DFT results

compound; functional; μ_e in the photovoltaic cell [cm²/(V s)]; hole mobility in the cell [cm²/(V s)]
2H-tungsten ditelluride; AMSET (on r2SCAN's bands); 776.0; 852.2